DFT results

formula	symmetry	system	functional	remark	surface ionization potential (IP) [eV]	measured
KMgP(103) slab	P4/nmm, No. 129	KP-terminated, with Mg beneath, from the bulk band edges	DFT-HSE06	-	3.58	-
SrHf(AsO4)2(001) slab	C2/m, No. 12	terminated by a half layer of Sr, with O beneath, from the bulk band edges	DFT-HSE06	-	6.18	-
AgCu3In4Te8(-211) slab	P1, No. 1	terminated by a half layer of Te, with AgCu3In4Te4 beneath, from the bulk band edges	r²SCAN+rVV10	-	4.84	-
Bi2OSe2(102) slab	P4/nmm, No. 129	Bi-terminated, with Bi and O beneath, from the bulk band edges	r²SCAN+rVV10	-	4.38	-
Ba3B6O11F2(10-1) slab	P21, No. 4	O-terminated, with Ba, O and B beneath, from the bulk band edges	DFT-r2SCAN	-	5.65	-
Hg2ZnTe3	P3m1	(11-20) surface, 6.7 Å film	DFT-PBEsol	-	5.02	-
Zn2SnSiAs4(101) slab	I-42m, No. 121	As-terminated, with Zn beneath, from the bulk band edges	DFT-HSE06	-	5.06	-
Ca5MgS6(010) slab	C2/m, No. 12	5.9 Å slab	TASK	-	3.92	-
Fr2NaFeCl6(110) slab	Fm-3m, No. 225	7.3 Å slab	optPBE-vdW	-	6.23	-
Hg2Zn3Te5(010) slab	Cm, No. 8	4.4 Å slab	DFT (LDA)	-	5.42	-
Sn5S6(100) slab	C2/m, No. 12	-	r²SCAN+rVV10	-	5.43	-
In2V2O7(110) slab	Cm, No. 8	O-terminated, with O and V beneath, from the bulk band edges	r²SCAN+U	-	6.51	-
Cs2NaInF6(100) slab	Fm-3m, No. 225	terminated by a half layer of Cs, with F beneath, from the bulk band edges	DFT-HSE06	-	8.21	-
Ni5O8(100) slab	C2/m, No. 12	13.5 Å slab	r²SCAN+rVV10	not the ground state	5.52	-
SnS(010) slab	Ama2, No. 40	-	r²SCAN+rVV10	-	4.43	SnS (Pnma): surface ionisation energy = 4.71 eV (single crystal, 300 K, XPS)
stannite Cu2MnSnSe4	I-42m	(001) surface, ending in half a plane of Cu over 2 Se, pattern: 2 of 2 that end so, from the bulk band edges	DFT-HSE06	-	5.38	-